Simulation summary

At the r²SCAN+U level, LiPuO2(PO4) (P-1) shows a cell volume of 237.4 Å³ and a number of formula units Z of 2.